Computed values

With r²SCAN, we obtain for the (001) surface plane of monoclinic lithium titanium nitride Li<sub>11</sub>Ti<sub>24</sub>N<sub>36</sub> [P2/m] a vacuum work function of 4.8 eV.